Calculated properties

Mg3TiPt4 (P4/mmm) by r²SCAN → local magnetic moment on Ti 0.54 μB
Al8BC5 (R-3m) by r²SCAN → orbital-resolved DOS at E_F for Al 3p (eV⁻¹ per Al atom) 0.041, orbital-resolved DOS at E_F for B 2p (eV⁻¹ per B atom) 0.61, orbital-resolved DOS at E_F for C 2p (eV⁻¹ per C atom) 0.41